Simulation summary

Calculations on Mo2CoRh in Pmmm, no. 47 with r2SCAN + spin-orbit coupling yield an orbital moments (spins along a, Co) of 0.053 μB. With r2SCAN + spin-orbit coupling, we obtain for ZrRhPt6 in P4/mmm, no. 123 an orbital moments (spins along c, Zr) of -0.004 μB.